DFT results

Crystal & Space group & Method & Result \\
\hline
CdCu$_2$GeS$_4$ & I$\bar{4}$2m & the study of doping limits (r2SCAN+rVV10, against HSE06's band edges) & n-type doping limit below the CBM 0.593 eV; p-type pinning energy relative to the VBM 0.14 eV \\
luzonite-type In$_{0.25}$Ga$_{0.75}$As & - & the study of doping limits (r2SCAN+rVV10, against HSE06's band edges) & n-type doping limit below the CBM -0.58 eV; p-type pinning energy relative to the VBM -0.70 eV; doping limit (lesser of n-type and p-type) -0.70 eV \\
Ba$_4$HfSb$_4$ (barium hafnium antimonide) & P$\bar{4}$3n & the study of doping limits (r2SCAN+rVV10, against HSE06's band edges) & n-type doping limit below the CBM 0.06 eV; p-type pinning energy relative to the VBM 0.11 eV \\
orthorhombic LaScO3 & Pnma & the study of doping limits (r2SCAN, against HSE06's band edges) & n-type doping limit below the CBM 0.35 eV; p-type pinning energy relative to the VBM 0.80 eV \\
Al2CS & I-42d & the study of doping limits (r2SCAN+rVV10, against HSE06's band edges) & n-type doping limit below the CBM -0.78 eV; p-type pinning energy relative to the VBM 1.15 eV \\
SrAl$_2$Te$_4$ (strontium aluminum telluride) & I422 & the study of doping limits (r2SCAN, against HSE06's band edges) & n-type doping limit below the CBM 0.27 eV; p-type pinning energy relative to the VBM 0.35 eV; doping limit (lesser of n-type and p-type) 0.27 eV \\
schafarzikite-type ZnSb$_2$O$_4$ & - & the study of doping limits (r2SCAN, against HSE06's band edges) & n-type doping limit below the CBM 0.39 eV; p-type pinning energy relative to the VBM 1.36 eV \\